Calculated properties

[r2SCAN] Ir2MnHf (No. 225): largest atomic magnetic moment = 4.09 μ_B, magnetisation μ_0M = 0.92 T, absolute spin polarisation at the Fermi level = 78 %, energy advantage of parallel spin alignment over the best alternative arrangement = 75 meV per magnetic atom
[r2SCAN] vanadium(III) oxide (No. 73): largest atomic magnetic moment = 1.58 μ_B, magnetisation μ_0M = 0.91 T, absolute spin polarisation at the Fermi level = 100 %, energy advantage of parallel spin alignment over the best alternative arrangement = 9 meV per magnetic atom; vs experimental value: V2O3 (monoclinic, C2/c): ordered moment = 1.25 μB (for V, antiferromagnetic phase)
[r2SCAN] BaFeSi2O6 (I4/mmm): largest atomic magnetic moment = 3.40 μ_B, magnetisation μ_0M = 0.00 T, energy advantage of parallel spin alignment over the best alternative arrangement = -18 meV per magnetic atom
[HSE06] Th2BiO2 (No. 139): largest atomic magnetic moment = 0.11 μ_B, magnetisation μ_0M = 0.11 T
[r2SCAN+U] VHfO3 (No. 161): largest atomic magnetic moment = 2.16 μ_B, magnetisation μ_0M = 0.00 T, energy advantage of parallel spin alignment over the best alternative arrangement = -37 meV per magnetic atom
[PBE] AuUSi (No. 62): largest atomic magnetic moment = 2.29 μ_B, magnetisation μ_0M = 0.56 T, absolute spin polarisation at the Fermi level = 85 %, energy advantage of parallel spin alignment over the best alternative arrangement = 39 meV per magnetic atom
[r2SCAN] Mg2CeSi2 (No. 123): largest atomic magnetic moment = 0.91 μ_B, magnetisation μ_0M = 0.00 T, absolute spin polarisation at the Fermi level = 0.0 %, energy advantage of parallel spin alignment over the best alternative arrangement = -13 meV per magnetic atom
[r2SCAN] ThKF4 (No. 6): largest atomic magnetic moment = 0.46 μ_B, magnetisation μ_0M = 0.00 T, energy advantage of parallel spin alignment over the best alternative arrangement = -27 meV per magnetic atom